Calculated properties

According to DFT-r2SCAN, trigonal Pu2BaO6 (space group #162) has an energy above the convex hull of 145 meV atom⁻¹, an energy of cohesion of 5.91 eV per atom, a theoretical density of 7.43 g cm⁻³ and a formation energy with SOC of -3.140 eV per atom.